First-principles data

According to r²SCAN, wurtzite AlP in P63mc has a unit cell volume of 82.25 Å³ and a number of formula units Z of 2.